1. tetragonal CaCl2: r2SCAN+rVV10 shifted to the HSE06 gap onset of direct absorption at 1 per μm 7.43 eV, calculated onset above band gap 0.51 eV, onset of direct absorption at 10 per μm 7.80 eV, direct absorption at 589 nm 0.00 per μm, efficiency of an ideal solar cell 0.5 μm thick by direct absorption 0.0 %
2. Na2ErWO4(PO4) (No. 73): r2SCAN shifted to the HSE06 gap (remark: 4f levels left out) onset of direct absorption at 1 per μm 6.52 eV, calculated onset above band gap 0.04 eV, onset of direct absorption at 10 per μm 6.77 eV, direct absorption at 589 nm 0.00 per μm, efficiency of an ideal solar cell 0.5 μm thick by direct absorption 0.0 %
3. C15H17BrN2O4 (No. 4): r2SCAN+rVV10 shifted to the HSE06 gap onset of direct absorption at 1 per μm 5.62 eV, calculated onset above band gap 0.06 eV, onset of direct absorption at 10 per μm 5.81 eV, direct absorption at 589 nm 0.00 per μm, efficiency of an ideal solar cell 0.5 μm thick by direct absorption 0.0 %
4. Dy2OS2 (Pnma): r2SCAN shifted to the HSE06 gap (remark: 4f levels left out) onset of direct absorption at 1 per μm 3.61 eV, calculated onset above band gap 0.48 eV, onset of direct absorption at 10 per μm 3.98 eV, direct absorption at 589 nm 0.00 per μm, efficiency of an ideal solar cell 0.5 μm thick by direct absorption 0.9 %
5. KPaN2 (No. 166): r2SCAN shifted to the HSE06 gap onset of direct absorption at 1 per μm 3.68 eV, calculated onset above band gap 0.34 eV, onset of direct absorption at 10 per μm 3.85 eV, direct absorption at 589 nm 0.00 per μm, efficiency of an ideal solar cell 0.5 μm thick by direct absorption 0.5 %
6. Li2LaPrO2Te2 (No. 99): r2SCAN shifted to the HSE06 gap (remark: 4f levels left out) onset of direct absorption at 1 per μm 3.50 eV, calculated onset above band gap 0.74 eV, onset of direct absorption at 10 per μm 3.95 eV, direct absorption at 589 nm 0.00 per μm, efficiency of an ideal solar cell 0.5 μm thick by direct absorption 1.1 %
7. KEu2I5 (No. 14): r2SCAN+rVV10 shifted to the HSE06 gap onset of direct absorption at 1 per μm 3.60 eV, calculated onset above band gap 0.15 eV, onset of direct absorption at 10 per μm 4.04 eV, direct absorption at 589 nm 0.00 per μm, efficiency of an ideal solar cell 0.5 μm thick by direct absorption 0.9 %
8. high quartz (SiO2): r2SCAN shifted to the HSE06 gap onset of direct absorption at 1 per μm 9.23 eV, calculated onset above band gap 1.73 eV, onset of direct absorption at 10 per μm 9.54 eV, direct absorption at 589 nm 0.00 per μm, efficiency of an ideal solar cell 0.5 μm thick by direct absorption 0.0 %
9. C11H8BrN3O3 (P21): r2SCAN+rVV10 shifted to the HSE06 gap onset of direct absorption at 1 per μm 3.20 eV, calculated onset above band gap 0.02 eV, onset of direct absorption at 10 per μm 3.22 eV, direct absorption at 589 nm 0.00 per μm, efficiency of an ideal solar cell 0.5 μm thick by direct absorption 2.0 %
10. NASICON-type AgSn2(PO4)3: r2SCAN shifted to the HSE06 gap onset of direct absorption at 1 per μm 5.47 eV, calculated onset above band gap 1.06 eV, onset of direct absorption at 10 per μm 7.27 eV, direct absorption at 589 nm 0.00 per μm, efficiency of an ideal solar cell 0.5 μm thick by direct absorption 0.0 %
11. ordered Sr0.5Ca0.5At2 (No. 10): r2SCAN shifted to the HSE06 gap + SOC onset of direct absorption at 1 per μm 3.01 eV, calculated onset above band gap 0.15 eV, onset of direct absorption at 10 per μm 3.84 eV, direct absorption at 589 nm 0.00 per μm, efficiency of an ideal solar cell 0.5 μm thick by direct absorption 4.5 %
12. NaTl2NpCl6 (No. 12): r2SCAN+rVV10 shifted to the HSE06 gap onset of direct absorption at 1 per μm 3.71 eV, calculated onset above band gap 0.69 eV, onset of direct absorption at 10 per μm 4.61 eV, direct absorption at 589 nm 0.00 per μm, efficiency of an ideal solar cell 0.5 μm thick by direct absorption 1.2 %
13. LiB6O9F (No. 33): r2SCAN shifted to the HSE06 gap onset of direct absorption at 1 per μm 8.66 eV, calculated onset above band gap 0.30 eV, onset of direct absorption at 10 per μm 9.11 eV, direct absorption at 589 nm 0.00 per μm, efficiency of an ideal solar cell 0.5 μm thick by direct absorption 0.0 %
14. H3PO3 (No. 33): r2SCAN+rVV10 shifted to the HSE06 gap onset of direct absorption at 1 per μm 9.10 eV, calculated onset above band gap 0.07 eV, onset of direct absorption at 10 per μm 9.19 eV, direct absorption at 589 nm 0.00 per μm, efficiency of an ideal solar cell 0.5 μm thick by direct absorption 0.0 %
15. Cs4RbNp3O12 (Immm): r2SCAN shifted to the HSE06 gap onset of direct absorption at 1 per μm 4.11 eV, calculated onset above band gap 1.36 eV, onset of direct absorption at 10 per μm 4.54 eV, direct absorption at 589 nm 0.00 per μm, efficiency of an ideal solar cell 0.5 μm thick by direct absorption 0.3 %
16. RaMn(SO4)2 (No. 12): r2SCAN+U shifted to the HSE06 gap onset of direct absorption at 1 per μm 6.59 eV, calculated onset above band gap 0.90 eV, onset of direct absorption at 10 per μm 7.94 eV, direct absorption at 589 nm 0.00 per μm, efficiency of an ideal solar cell 0.5 μm thick by direct absorption 0.0 %
17. TlCu2AsCl6 (No. 148): r2SCAN+rVV10 shifted to the HSE06 gap onset of direct absorption at 1 per μm 3.13 eV, calculated onset above band gap 0.09 eV, onset of direct absorption at 10 per μm 3.22 eV, direct absorption at 589 nm 0.00 per μm, efficiency of an ideal solar cell 0.5 μm thick by direct absorption 3.2 %
18. NaTl2VCl6 (No. 12): r2SCAN+U+rVV10 shifted to the HSE06 gap onset of direct absorption at 1 per μm 3.85 eV, calculated onset above band gap 0.97 eV, onset of direct absorption at 10 per μm 4.18 eV, direct absorption at 589 nm 0.00 per μm, efficiency of an ideal solar cell 0.5 μm thick by direct absorption 0.5 %
19. C12H17FN2O3 (No. 2): r2SCAN+rVV10 shifted to the HSE06 gap onset of direct absorption at 1 per μm 4.06 eV, calculated onset above band gap 0.00 eV, onset of direct absorption at 10 per μm 4.07 eV, direct absorption at 589 nm 0.00 per μm, efficiency of an ideal solar cell 0.5 μm thick by direct absorption 0.0 %
20. CrF4 (No. 109): r2SCAN+U shifted to the HSE06 gap onset of direct absorption at 1 per μm 4.90 eV, calculated onset above band gap 1.63 eV, onset of direct absorption at 10 per μm 4.96 eV, direct absorption at 589 nm 0.00 per μm, efficiency of an ideal solar cell 0.5 μm thick by direct absorption 0.3 %
21. olivine-type MgMnGeO4: r2SCAN+U shifted to the HSE06 gap onset of direct absorption at 1 per μm 3.97 eV, calculated onset above band gap 0.58 eV, onset of direct absorption at 10 per μm 5.68 eV, direct absorption at 589 nm 0.00 per μm, efficiency of an ideal solar cell 0.5 μm thick by direct absorption 0.5 %
22. CsFeCl3·2H2O (No. 54): r2SCAN+U shifted to the HSE06 gap onset of direct absorption at 1 per μm 5.09 eV, calculated onset above band gap 1.05 eV, onset of direct absorption at 10 per μm 5.79 eV, direct absorption at 589 nm 0.00 per μm, efficiency of an ideal solar cell 0.5 μm thick by direct absorption 0.0 %
23. ordered Cs0.25Rb0.5K0.25Br (No. 10): r2SCAN+rVV10 shifted to the HSE06 gap onset of direct absorption at 1 per μm 5.50 eV, calculated onset above band gap 0.03 eV, onset of direct absorption at 10 per μm 6.33 eV, direct absorption at 589 nm 0.00 per μm, efficiency of an ideal solar cell 0.5 μm thick by direct absorption 0.0 %
24. RbTiIO6 (No. 149): r2SCAN shifted to the HSE06 gap onset of direct absorption at 1 per μm 4.48 eV, calculated onset above band gap 0.72 eV, onset of direct absorption at 10 per μm 4.82 eV, direct absorption at 589 nm 0.00 per μm, efficiency of an ideal solar cell 0.5 μm thick by direct absorption 0.0 %
25. C13H6O4S5 (No. 8): r2SCAN+rVV10 shifted to the HSE06 gap onset of direct absorption at 1 per μm 2.82 eV, calculated onset above band gap 0.02 eV, onset of direct absorption at 10 per μm 2.87 eV, direct absorption at 589 nm 0.00 per μm, efficiency of an ideal solar cell 0.5 μm thick by direct absorption 6.8 %
26. C5H9N2O8Sm (No. 20): r2SCAN+rVV10 shifted to the HSE06 gap (remark: 4f levels left out) onset of direct absorption at 1 per μm 6.47 eV, calculated onset above band gap 0.08 eV, onset of direct absorption at 10 per μm 6.78 eV, direct absorption at 589 nm 0.00 per μm, efficiency of an ideal solar cell 0.5 μm thick by direct absorption 0.0 %
27. ordered Na0.2Li0.8Cl (No. 12): r2SCAN shifted to the HSE06 gap onset of direct absorption at 1 per μm 7.39 eV, calculated onset above band gap 0.01 eV, onset of direct absorption at 10 per μm 7.94 eV, direct absorption at 589 nm 0.00 per μm, efficiency of an ideal solar cell 0.5 μm thick by direct absorption 0.0 %
28. Fr3MoF8 (No. 121): r2SCAN+U shifted to the HSE06 gap onset of direct absorption at 1 per μm 6.14 eV, calculated onset above band gap 2.51 eV, onset of direct absorption at 10 per μm 6.76 eV, direct absorption at 589 nm 0.00 per μm, efficiency of an ideal solar cell 0.5 μm thick by direct absorption 0.0 %
29. Cs2BaV2O7 (No. 166): r2SCAN shifted to the HSE06 gap onset of direct absorption at 1 per μm 5.24 eV, calculated onset above band gap 0.15 eV, onset of direct absorption at 10 per μm 5.28 eV, direct absorption at 589 nm 0.00 per μm, efficiency of an ideal solar cell 0.5 μm thick by direct absorption 0.0 %
30. Cs3Ga3V4O16 (No. 2): r2SCAN shifted to the HSE06 gap onset of direct absorption at 1 per μm 4.48 eV, calculated onset above band gap 0.08 eV, onset of direct absorption at 10 per μm 5.06 eV, direct absorption at 589 nm 0.00 per μm, efficiency of an ideal solar cell 0.5 μm thick by direct absorption 0.0 %
31. C11H9AgCl4N2O2 (P21): r2SCAN+rVV10 shifted to the HSE06 gap onset of direct absorption at 1 per μm 3.53 eV, calculated onset above band gap 0.00 eV, onset of direct absorption at 10 per μm 4.64 eV, direct absorption at 589 nm 0.00 per μm, efficiency of an ideal solar cell 0.5 μm thick by direct absorption 0.7 %
32. CaPbCdCl6 (No. 163): r2SCAN shifted to the HSE06 gap + SOC onset of direct absorption at 1 per μm 4.15 eV, calculated onset above band gap 0.01 eV, onset of direct absorption at 10 per μm 4.34 eV, direct absorption at 589 nm 0.00 per μm, efficiency of an ideal solar cell 0.5 μm thick by direct absorption 0.0 %